DFT results

crystal & space group & functional & remark & result \\
\hline
CaRuSb$_{2}$Te$_{6}$ & P2/m & r²SCAN & - & volume of the conventional unit cell 2483 Å³; number of atoms in the cell 80 \\
BaMnIrAs$_{2}$ & I$\bar{4}$m2 & r²SCAN & not the ground state & cell volume (10 atoms) 217.3 Å³ \\
MgZn$_{2}$O$_{3}$ & P3m1 & BEEF-vdW & - & unit cell volume 74.86 Å³; number of formula units Z 1 \\
VTe$_{5}$ & Cmcm & BEEF-vdW & - & conventional cell volume 808.4 Å³; number of formula units Z 4 \\
PtAu & Cmmm & mBEEF & - & volume of the unit cell 63.47 Å³; number of atoms in the cell 4 \\
Sc4Co3Au & P4/mmm & r²SCAN & - & conventional cell volume 133.7 Å³; number of formula units Z 1 \\
BeCdGe$_{2}$P$_{4}$ & I$\bar{4}$2m & r²SCAN & - & volume of the unit cell (Z = 2) 316.0 Å³ \\
SrCaHg$_{2}$O$_{4}$ & R$\bar{3}$m & r²SCAN & - & cell volume (hexagonal axes, 24 atoms) 448.6 Å³; volume per atom 18.69 Å³ \\